First-principles data

| formula | space group | case | method | remark | result |
|---|---|---|---|---|---|
| InAl₄Sb₅ | I4̄, tetragonal | - | r2SCAN+D3(BJ) | - | hole effective mass mh* harmonically averaged over directions 0.179 m0 |
| Rb₂HfBr₆ | I4/m, tetragonal | - | DFT (PBEsol) | doubtful | hole effective mass mh* harmonically averaged over directions 1.288 m0 |
| Ca₄BiS₂Br | I4/mmm, tetragonal | - | r2SCAN meta-GGA | - | hole effective mass mh* harmonically averaged over directions 0.426 m0; Γ-point frequency of the computational cell's topmost phonon branch 242.3 1/cm |
| Ba₃Sc₄O₉ | R3̄, rhombohedral | - | GAM | doubtful | hole effective mass mh* harmonically averaged over directions 1.641 m0 |
| Sr₄GeSeBr₂ | P2/m, monoclinic | - | r2SCAN meta-GGA | doubtful: the gap is so narrow that the bands may be inverted | hole effective mass mh* harmonically averaged over directions 0.309 m0 |
| C₃₄H₄₄ | P1̄, triclinic | at 3 GPa | vdW-DF2 | doubtful | hole effective mass mh* harmonically averaged over directions 4.323 m0 |
| LiTlZrF6 | P312 | - | r2SCAN meta-GGA | - | hole effective mass mh* harmonically averaged over directions 1.485 m0 |
| aluminum niobate (AlNbO₄) | I4̄m2, tetragonal | - | TASK | - | hole effective mass mh* harmonically averaged over directions 2.946 m0 |
| wolframite-type indium vanadate | - | -1% biaxial strain parallel to (100) | HLE17 | - | hole effective mass mh* harmonically averaged over directions 1.419 m0 |
| SnPt₂Se₆ | C2/m, monoclinic | ε_[010] = -0.5%, uniaxial | r2SCAN+D3(BJ) | - | hole effective mass mh* harmonically averaged over directions 0.484 m0; ΔE vs. the undeformed cell 0.232 meV per atom; uniaxial stress (+ tensile, − compressive) -0.619 GPa |
| Al₄P₂AsSb | Pmm2, orthorhombic | - | r2SCAN meta-GGA | - | hole effective mass mh* harmonically averaged over directions 0.367 m0; Γ-point frequency of the computational cell's topmost phonon branch 403.8 1/cm |